DFT results

monoclinic Cu2CdI2Br2 (P2) by r2SCAN+rVV10 → formation energy -0.48 eV per atom